Simulation summary

Task: estimate the HSE06 + SOC result for n-type carriers in monoclinic AgAuTeSe3 (space group P21/m).
Answer: largest ratio of power factor to scattering time at 300 K 8.8 ×10¹⁰ W/(m K² s), largest ratio of power factor to scattering time at 600 K 26 ×10¹⁰ W/(m K² s) and largest ratio of power factor to scattering time at 900 K 42 ×10¹⁰ W/(m K² s)

Task: estimate the HSE06 + SOC result for n-type carriers in rhombohedral caesium dichloroiodide (space group R-3m).
Answer: Seebeck coefficient (1e+18 cm⁻³ doping, 300 K) -622 μV K⁻¹, Seebeck coefficient (1e+19 cm⁻³ doping, 300 K) -425 μV K⁻¹, Seebeck coefficient (1e+20 cm⁻³ doping, 300 K) -239 μV K⁻¹ and Seebeck coefficient (1e+21 cm⁻³ doping, 300 K) -115 μV K⁻¹

Q: What does r2SCAN give for RaBe2H6 (space group C2/c)?
A: The effective mass of holes at an angle of 26° to [101] is 0.84 m_0, the b-axis hole mass m_h,b is 2.1 m_0 and the effective mass of holes at an angle of 17° to [10−1] is 4.1 m_0.

Q: What does r2SCAN give for orthorhombic SrGeOSe2 (space group P212121) (evaluated at temperature T = 300 K)?
A: The median mean free path of heat carriers is 10 nm, the median velocity of the phonons responsible for heat conduction is 1.6 km s⁻¹ and the median relaxation time of heat-carrying phonons is 7.4 ps.

Task: estimate the r2SCAN+rVV10 result for BaAuPuTe3 (space group Cmcm).
Answer: net spin moment 0.83 Bohr magnetons per atom

Task: estimate the r2SCAN result for monoclinic Ba2(TeO2)(TeO3) (space group Pm).
Answer: calculated smallest direct gap 1.06 eV and bandgap calculated with spin–orbit coupling (SOC) 0.83 eV

Q: What does PBEsol give for Be2Mg2SeTe3 (space group P-4m2)?
A: The enthalpy of formation is -0.59 eV/atom.

Task: estimate the r2SCAN shifted to the HSE06 gap result for monoclinic ZnMoO4·H2O (space group C2/c).
Answer: RI (long-wavelength limit) 1.87, optical dielectric constant 3.49, n at 589 nm 1.91, Δn(λ → ∞) 0.089, birefringence Δn at 589 nm 0.093 and reciprocal dispersive power 31

Task: estimate the r2SCAN+rVV10 with HSE06 band edges result for H at an interstitial site (H_i) in 3R-molybdenum sulfide selenide (space group R3m) (remark: further charges may be stable).
Answer: unpaired electron count at charge +1 0.00 and unpaired electron count at charge 0 1

Q: What does r2SCAN give for Cd4OS3 (space group Pmn21)?
A: The wavenumber ν̃ of the most intense IR line is 226 cm⁻¹, the integrated intensity of the strongest infrared absorption band is 712 km/mol, the total infrared intensity is 3083 km/mol and the maximum polar-mode LO frequency ω_LO is 433 cm⁻¹.

Q: What does r2SCAN+rVV10 with HSE06 band edges give for Cu-site Ni (Ni_Cu) in emplectite (BiCuS2) (under the most favorable growth conditions for the defect)?
A: The ΔE_f(q = +1) with the Fermi energy at the VBM is 0.03 eV, the ΔE_f(q = 0) with the Fermi energy at the VBM is 0.66 eV and the ΔE_f(q = -1) with the Fermi energy at the VBM is 1.71 eV.

Q: What does r2SCAN give for SrRh2SnBi (space group P4/nmm)?
A: The EFG V_zz (Bi) is -10.7 ×10²¹ V/m², the asymmetry parameter of the electric field gradient at Bi is 0.00, the magnitude of the Bi quadrupole coupling constant is 109 MHz and the highest pure quadrupole resonance frequency of bismuth is 18.1 MHz.

Q: What does r2SCAN give for monoclinic AuAs2 (space group C2/c)?
A: The NN As–As separation is 2.46 Å and the shortest Au–As distance is 2.57 Å.

Task: estimate the r2SCAN result for amorphous germanium-antimony-tellurium-selenium (26 at.% Ge, 29 at.% Sb, 24 at.% Te and 21 at.% Se) (remark: a learned potential made the glass).
Answer: static k value 31.803

Task: estimate the Boltzmann equation in r2SCAN, with Cu's mass set to 7 result for rhombohedral CuTaO3 (space group R-3c) (temperature: 300, mass of: Cu, mass: 7.0).
Answer: wave-like tunneling fraction of the lattice thermal conductivity at 300 K from the Boltzmann transport equation in r2SCAN with the mass of one element altered 9.52 %, four-phonon scattering fraction for heat-carrying modes at 300 K from the Boltzmann transport equation with r2SCAN and an altered atomic mass for one element 18.5 %, mean free path above which phonons carry half of the heat at 300 K (Boltzmann transport equation, r²SCAN, altered mass for one element) 10.9 nm, κ_L along a at 300 K (BTE, r2SCAN, one element's mass modified) 6.04 W m-1 K-1, r2SCAN lattice thermal conductivity κ_lat in the b direction at 300 K from the Boltzmann transport equation with one element's mass altered 6.04 W m-1 K-1 and c-axis lattice thermal conductivity at 300 K from the Boltzmann transport equation in r2SCAN with the atomic mass of one element altered 6.97 W m-1 K-1

Q: What does r2SCAN give for rhombohedral Ba2YbBiO6 (space group R-3) (evaluated at temperature T = 300 K)?
A: The phonon thermal conductivity along the a axis is 2.1 W m-1 K-1, the κ_L,b is 2.1 W m-1 K-1 and the c-axis phonon thermal conductivity k_ph is 2.3 W m-1 K-1.

Task: estimate the r2SCAN result for the (10-10) facet of hexagonal Sr2PtGa3 (space group P-6m2) (outermost layer half a plane of Ga, subsurface Pt (out of PtGa) and 2 Sr).
Answer: E_vac − E_F 3.80 eV

Task: estimate the r2SCAN result for tetragonal TaAu2Cu (space group P4/mmm).
Answer: volume per atom 15.9 Å³/atom

Q: What does r2SCAN+U+rVV10 give for orthorhombic Mo2Tc2O13 (space group Cmc21)?
A: The G is 21 GPa and the Young's modulus is 50 GPa.

Q: What does r2SCAN give for tetragonal YPtAl5 (space group P4/mmm)?
A: The bulk modulus is 102 GPa.

Task: estimate the r2SCAN result for BaCaCuGe2Si (space group Fmmm).
Answer: EFG V_zz (Ge) 8.53 ×10²¹ V/m², asymmetry parameter of the electric field gradient at Ge 0.02, magnitude of the Ge quadrupole coupling constant 40.4 MHz, highest pure quadrupole resonance frequency of germanium 6.74 MHz, EFG V_zz (Si) -2.55 ×10²¹ V/m² and asymmetry parameter of the electric field gradient at Si 0.74

Task: estimate the HSE12 result for orthorhombic germyl chloride (space group Cmc21).
Answer: calculated E_gap 6.54 eV

Q: What does HSE06 + SOC give for n-type carriers in tetragonal Sr3Ga2O6 (space group I4/mmm)?
A: The Seebeck coefficient (1e+18 cm⁻³ doping, 600 K) is -484 μV K⁻¹, the Seebeck coefficient (1e+19 cm⁻³ doping, 600 K) is -290 μV K⁻¹ and the Seebeck coefficient (1e+20 cm⁻³ doping, 600 K) is -122 μV K⁻¹.

Q: What does r2SCAN with HSE06's shift give for amorphous Zn-doped Ga2O3 (5 cation % Zn) (remark: a learned potential made the glass)?
A: The refractive index n at λ = 633 nm is 1.897.